DFT results

| compound | space group | theory | result |
|---|---|---|---|
| monoclinic Ti8Sn2Bi | No. 12 | r2SCAN | ρλ figure of merit along the worst transport axis 80.2 ×10⁻¹⁶ Ω m² |
| tetragonal AgPN2 | No. 122 | r2SCAN | me* 0.49 mₑ |
| ZnTe(110)/CuGaTe2(110) heterointerface | - | r²SCAN+rVV10 | barrier height for holes going from ZnTe to CuGaTe2 -0.55 eV |
| tetragonal MgHgSe2 | No. 115 | RS-DDH | theoretical smallest valence-to-conduction band gap at the same k-point 1.374 eV |